Simulation summary

PySCF (B3LYP, small basis) run on SiMe(tBu)2(OMe), 400 °C finished: E_TS on oxide = 1.40 eV, reaction energy ΔE on oxide = -0.26 eV, log10 of the selectivity toward oxide = 4.93, log₁₀(exposure to coat the hole/(Pa·s)) = 14.4, log10 of the fractional coverage of the slower surface = -4.45